Calculated properties

SevenNet-0 (machine-learned potential) predicts that rhombohedral germanium selenide (R3m, rhombohedral) has a unit cell volume (hexagonal axes) of 147.0 Å³, a number of formula units Z of 3 and a volume per atom of 24.50 Å³.
r2SCAN+rVV10 predicts that C₁₂H₉BBr₆MoN₄O₂ (P1̄, triclinic) has a unit cell volume (Z = 2) of 1022 Å³ and a volume per atom of 14.60 Å³.
PBE gives SrSnZr₂O₆ (P4/mmm, tetragonal) a unit cell volume (10 atoms) of 145.4 Å³.
HSE06 predicts that Ba₂AgAu₄As₃ (P4̄m2, tetragonal) has a unit cell volume (Z = 1) of 233.1 Å³.
PET-OMat-S (machine-learned potential) gives ScAl4Sb5 (I-4) a unit cell volume of 630.2 Å³ and a number of atoms in the cell of 20.
r2SCAN gives Y₄GaSe₃ (Pm3̄m, cubic) a unit cell volume (8 atoms) of 194.9 Å³ and a volume per atom of 24.36 Å³.
r2SCAN gives antiperovskite Fe₃SnN a unit cell volume (5 atoms) of 59.95 Å³.
vdW-DF3-opt2 gives Zr₄PbC₂Se (P6̄m2, hexagonal) a unit cell volume of 138.9 Å³ and a number of formula units Z of 1.